Calculated properties

Crystal  Space group  Theory  Mean distance from the Zn site to its 4 nearest neighbours [Å]
Zn2Cd3SeS4  Cm, #8  DFT-r2SCAN  2.395